Formula	Symmetry	Method	Plasma frequency ωp [eV]	r.m.s. Fermi speed [×10⁵ m/s]	λ × ρ0 [×10⁻¹⁶ Ω m²]	Minimum plasma frequency [eV]	Drude plasma energy (maximum over directions) [eV]	ρλ product along the best axis [×10⁻¹⁶ Ω m²]
Mg-Ga compound Mg₁₃Ga₂	P1̄	DFT (r2SCAN)	4.98	7.64	16.2	4.30	5.34	14.2
Y₂Ir₃Si₅ (yttrium iridium silicide)	Ibam	DFT (r2SCAN)	2.53	3.47	29.6	2.27	2.94	23.7